Computed values

With r2SCAN+rVV10, we obtain for Cs2Ba4Ag2Au21 (#12) a volume of the unit cell (Z = 2) of 1384 Å³ and a volume per atom of 23.87 Å³.

Calculations on Mg3FeSi2O8 (#26) with r2SCAN+U yield a volume of the unit cell of 294.6 Å³, a number of formula units Z of 2 and a volume per atom of 10.52 Å³.

With DFT-r2SCAN, we obtain for TlCuSb2Te4 (R3m) a volume of the unit cell (hexagonal axes) of 754.8 Å³, a number of atoms in the cell of 24 and a volume per atom of 31.45 Å³.

With HISS, we obtain for Pt3Ni2Al (#65) (remark: doubtful) a volume of the unit cell (Z = 4) of 328.8 Å³ and a volume per atom of 13.70 Å³.

Calculations on MgHgS2 (#26) with HSEsol yield a volume of the unit cell of 189.1 Å³ and a number of formula units Z of 2.

Calculations on δ-Pd2Al3 with DFT-PBEsol yield a volume of the unit cell (5 atoms) of 78.93 Å³.

With MACE-MPA-0 (machine-learned potential), we obtain for Ag2GeTeO6 (R3) a volume of the unit cell (hexagonal axes) of 404.0 Å³, a number of atoms in the cell of 30 and a volume per atom of 13.47 Å³.

Calculations on CuAlSnSe4 (Imma) with DFT-PBEsol yield a volume of the unit cell (28 atoms) of 615.1 Å³.

With DFT-PBEsol, we obtain for AgTaO3 (R-3c) a volume of the unit cell (hexagonal axes, 30 atoms) of 359.9 Å³ and a volume per atom of 12.00 Å³.

Calculations on Ba2Mg2Te3Se (#6) with DFT-PBEsol yield a volume of the unit cell of 250.0 Å³, a number of atoms in the cell of 8 and a volume per atom of 31.25 Å³.

With DFT-r2SCAN, we obtain for WBO4 (I-4) a volume of the unit cell (Z = 2) of 188.7 Å³.

Calculations on GeSi2C2Sn (#156) with SevenNet-l3i5 (machine-learned potential) yield a volume of the unit cell (6 atoms) of 93.49 Å³.

With rigid-ion Morse (force field), we obtain for ZrSiO4 (P63mc) a volume of the unit cell of 292.5 Å³, a number of formula units Z of 2 and a volume per atom of 24.37 Å³.

With DFT (LDA), we obtain for CdZn3Se4 (#8) a volume of the unit cell of 364.9 Å³ and a number of formula units Z of 2.

Calculations on PdAuAgGa (#119) with DFT-HSE06 yield a volume of the unit cell of 129.0 Å³ and a number of atoms in the cell of 8.

Calculations on SrCu2ZnO4 (#123) with DFT-HSE06 yield a volume of the unit cell of 109.1 Å³ and a number of formula units Z of 1.

With DFT-r2SCAN, we obtain for Y14ScZr (P4/mmm) a volume of the unit cell (Z = 1) of 515.5 Å³.

Calculations on HfNb2P (Cmcm) with MACE-MPA-0 (machine-learned potential) yield a volume of the unit cell of 276.0 Å³ and a number of formula units Z of 4.

With DFT-r2SCAN, we obtain for Ga16O23 (#166) a volume of the unit cell (hexagonal axes) of 2455 Å³, a number of atoms in the cell of 234 and a volume per atom of 10.49 Å³.

With rSCAN, we obtain for NbTa2Mo (#225) a volume of the unit cell of 275.6 Å³ and a number of formula units Z of 4.

With r2SCAN+D3(BJ)-ATM, we obtain for rock-salt NaBr (#225) a volume of the unit cell of 205.7 Å³ and a number of atoms in the cell of 8.

With DFT-r2SCAN, we obtain for Y5S7 (#12) a volume of the unit cell of 549.6 Å³, a number of atoms in the cell of 24 and a volume per atom of 22.90 Å³.

Calculations on Ca2CrMoO8 (#119) with MACE-MPA-0 (machine-learned potential) yield a volume of the unit cell (Z = 2) of 358.5 Å³.

With DFT-r2SCAN, we obtain for MnFeRu2 (#40) a volume of the unit cell of 210.2 Å³ and a number of atoms in the cell of 16.